DFT results

NiRhPt4Al6 (I4/mmm); r²SCAN; unit-cell volume (Z = 2) 335.6 Å³
cubic K2NaTlF6 (#225); HSE; cell volume (Z = 4) 673.6 Å³; volume per atom 16.84 Å³
half-Heusler TiPtGe; SOGGA11; conventional cell volume 214.6 Å³; number of formula units Z 4
BaPd(IO3)4 (P1); HSE06+D3; unit-cell volume 286.2 Å³; number of atoms in the cell 18
orthorhombic ScAl2B4 (#71); GGA-PBEsol; unit-cell volume 136.2 Å³; number of atoms in the cell 14
tetragonal Ca3Rh2Au (#123); r²SCAN; conventional cell volume (6 atoms) 125.0 Å³
orthorhombic TlAlTiO4 (#44); r²SCAN; unit cell volume 476.6 Å³; number of atoms in the cell 28
orthorhombic ordered In0.5Al1.5NSb (#35); BEEF-vdW; volume of the unit cell (16 atoms) 324.7 Å³
tetragonal diplatinum silicide (#139); r²SCAN; conventional cell volume (6 atoms) 92.86 Å³; volume per atom 15.48 Å³
orthorhombic Sr2InBi5 (#65); rVV10; cell volume V (Z = 2) 525.0 Å³; volume per atom 32.81 Å³
tetragonal Sc2AuIn (#123); HISS+SOC; unit-cell volume (4 atoms) 83.95 Å³
monoclinic Be2HgZnSe4 (#8); GGA-PBEsol; unit cell volume 335.1 Å³; number of formula units Z 2
monoclinic Zr3C (#12); vdW-DF3-opt2; unit cell volume (8 atoms) 150.8 Å³
monoclinic LaBiSe3 (#11); r2SCAN+D4; conventional cell volume (Z = 2) 268.1 Å³
tetragonal LaNiCoGe2 (#119); PET-OMat-S (machine-learned potential); volume of the conventional unit cell (10 atoms) 174.8 Å³
cubic ordered Si0.75Ge0.25C (#221); GFN1-xTB (tight binding); unit-cell volume 76.08 Å³; number of atoms in the cell 8
NiSn (Pmmn); r²SCAN; cell volume (4 atoms) 66.37 Å³
CsPr(SeO4)2 (P-3); r²SCAN; unit cell volume (12 atoms) 244.1 Å³
orthorhombic BaNiSnSb (#63); GGA-PBEsol; unit-cell volume 405.5 Å³; number of formula units Z 4; volume per atom 25.34 Å³
rhombohedral Ba3Pd7Pt2 (#166); r²SCAN; cell volume V (hexagonal axes) 738.0 Å³; number of atoms in the cell 36; volume per atom 20.50 Å³
monoclinic AgSbCl4 (#12); PET-OMAD-S+D3(BJ) (machine-learned potential); volume of the conventional unit cell (Z = 2) 296.8 Å³
tetragonal ordered Ba0.5Sr0.5CaSi0.75Ge0.25 (#107); HSE; conventional cell volume (24 atoms) 788.3 Å³
tetragonal K2ScAlF4Cl4 (#139); r²SCAN; unit cell volume 485.5 Å³; number of atoms in the cell 24
tetragonal Pd2AgGa (#139); PET-OMat-S (machine-learned potential); cell volume 125.1 Å³; number of atoms in the cell 8
trigonal Pb2H2O2ClBr (#156); r²SCAN; cell volume V 156.3 Å³; number of atoms in the cell 8; volume per atom 19.53 Å³
tetragonal ScGe2TaO8 (#82); SevenNet-l3i5+D3(BJ) (machine-learned potential); cell volume 243.5 Å³; number of formula units Z 2; volume per atom 10.14 Å³
hexagonal YGaCO (#186); GGA-PBEsol; cell volume V (8 atoms) 107.7 Å³
hexagonal InGaTe2 (#186); PBE+D3(BJ); conventional cell volume 258.8 Å³; number of formula units Z 2
orthorhombic cobalt tellurite (#62); GGA-PBEsol (remark: not the ground state); volume of the unit cell (20 atoms) 229.8 Å³; volume per atom 11.49 Å³
tetragonal Cd2SbI (#122); GGA-PBEsol; conventional cell volume 586.7 Å³; number of formula units Z 4; volume per atom 36.67 Å³
tetragonal Al3Ag (#123); GGA-PBE; unit-cell volume (Z = 1) 67.12 Å³
tetragonal Ga2AlBAs4 (#111); DFT-LDA; cell volume V (8 atoms) 158.7 Å³